First-principles data

rev-vdW-DF2 gives YRhIn2 (space group Cmcm) (remark: doubtful) an electronic DOS in a window of about ±0.2 eV centered on the Fermi energy of 0.562 states/eV per atom.